Within Boltzmann equation in r2SCAN, CuBe3AlO5 (R3m) (temperature: 300) is found to have a lattice thermal conductivity (κ<sub>xx</sub> + κ<sub>yy</sub> + κ<sub>zz</sub>)/3 at 300 K (r2SCAN, BTE) of 89.72 W/m·K, a lowest principal lattice thermal conductivity at 300 K from the phonon Boltzmann equation with r2SCAN force constants of 36.48 W/m·K, a ratio of largest to smallest principal lattice thermal conductivity at 300 K from the phonon Boltzmann equation at the r²SCAN level of 3.19, an average phonon linewidth-to-frequency ratio at 300 K from the Boltzmann transport equation with r2SCAN of 0.49 % and a wave-like tunneling fraction of the lattice thermal conductivity at 300 K from the Boltzmann transport equation with r2SCAN of 0.20 %.
Within optB88-vdW, Co<sub>2</sub>Pt<sub>3</sub>Pd<sub>2</sub> (C2/m) (magnetic ordering: ferromagnetic) is found to have a net spin moment of 0.77 μB/atom.
Within r2SCAN+SOC, TaFeRuAl (F-43m) is found to have a depth of the split-off band below the valence-band maximum of 0.047 eV, an energy separation of the spin-split valence bands of 0.00 meV, a spin-splitting energy ΔE (CB) of 0.00 meV and a coefficient α of the linear-in-k spin splitting in the conduction band of 0.07 eV Å.
Within r2SCAN meta-GGA, Gd<sub>3</sub>MnB<sub>7</sub> (Cmcm) is found to have a manganese site moment of -1.80 μB.
FeB<sub>2</sub> (iron diboride) (Pnma) was studied in PBE0, where its theoretical E<sub>gap</sub> equals 1.84 eV.
CaMgAsCl (R-3m) (3 GPa) was studied in HSE06+D3, where its lowest optical-branch frequency at the BZ center (negative for an imaginary mode) equals 84.33 cm^-1.
Within r2SCAN+SOC, C<sub>6</sub>H<sub>4</sub>BrCu<sub>2</sub>N<sub>5</sub> (Cc) (remark: The undoped crystal's own electrons and holes change the coefficient by 10 μV/K or more up to 10¹⁸ per cm³ at 900 K, and the second set's often at heavier doping and lower temperature too. Those values hang on the gap, and on giving electrons and holes the same relaxation time. r2SCAN usually makes a gap too narrow) is found to have an undoped electrical conductivity over relaxation time at 600 K of 2.3e-05 ×10¹⁸ per Ω m s and an undoped electrical conductivity over relaxation time at 900 K of 0.0021 ×10¹⁸ per Ω m s.
Within r2SCAN meta-GGA, triclinic Li6CuB4O10 (P-1) (at 600 K) is found to have an intragranular κ<sub>lat</sub> along the a axis (grain size 100 nm) of 1.8 W/m·K, a grain-interior phonon thermal conductivity parallel to b at 100 nm grain size of 2.0 W/m·K and a lattice thermal conductivity along the c axis within a single 100 nm grain of 2.2 W/m·K.
Cm(OH)<sub>2</sub>F (P2<sub>1</sub>/m) was studied in r2SCAN shifted to the HSE06 gap, where its zero-frequency electronic refractive index equals 1.74, its high-frequency dielectric constant ε<sub>∞</sub> equals 3.02, its refractive index at 589 nm equals 1.76, its long-wavelength refractive-index anisotropy equals 0.010, its birefringence Δn at 589 nm equals 0.012 and its Abbe no. equals 63.
YNiSb (F-43m) was studied in r2SCAN meta-GGA, where its direction-averaged coefficient of linear thermal expansion (CLTE) at 300 K equals 11.1 ppm/K, its average linear thermal expansion coefficient between 300 and 1000 K equals 11.5 ppm/K, its α<sub>L</sub> (full QHA, 300 K) equals 11.8 ppm/K, its thermodynamic Gruneisen parameter (300 K) equals 1.73, its thermal pressure coefficient γ<sub>V</sub> at 300 K equals 3.2 MPa/K and its ZPE-induced relative change in equilibrium volume equals 0.39 % of volume.
Within r2SCAN+rVV10 with HSE06 band edges, tetragonal Sn(110) on a rhombohedral MoS<sub>2</sub>(0001) substrate (remark: this method failed a lab check: a barrier's change between two metals on one substrate) is found to have an n-type Schottky barrier height of 0.60 eV and a p-type Schottky barrier height of 0.82 eV.
NbWTaO<sub>x</sub> glass (Nb:W:Ta = 36:36:28) was studied in r2SCAN+rVV10 (remark: a learned potential made the glass; the cells have voids), where its average Born dynamical charge of niobium equals 5.92 e, its average Born dynamical charge of oxygen equals -2.24 e, its average Born dynamical charge of tantalum equals 6.50 e and its average Born dynamical charge of tungsten equals 5.76 e.
orthorhombic Te<sub>2</sub>SO<sub>7</sub>(010) covered by orthorhombic YGe(111) was studied in r2SCAN+rVV10 (remark: this method failed a lab check: work of separation), where its interface separation energy equals 0.857 J m-2.
SrAl2Cl8 (P2/c) was studied in r2SCAN+rVV10, where its closest Al–Cl contact distance equals 2.15 Å and its closest Sr–Cl contact distance equals 3.00 Å.
In the lab, unstrained Ga2O3 (C2/m) shows a band gap of 4.8 eV (approximate). Ga2O3 (Pbcn) (+2% uniaxial strain along [001]) was studied in HSE06 hybrid DFT, where its theoretical E<sub>gap</sub> equals 4.21 eV.
KTlAu2I4 (I222) was studied in HSE06 hybrid DFT, where its unit cell dimension a equals 8.557 Å, its b equals 8.637 Å, its unit-cell parameter c equals 9.057 Å, its crystallographic density D<sub>x</sub> equals 5.682 g cm⁻³, its average nearest-neighbour interatomic distance equals 2.828 Å and its shortest Tl–neighbor distance in the first coordination shell equals 3.555 Å.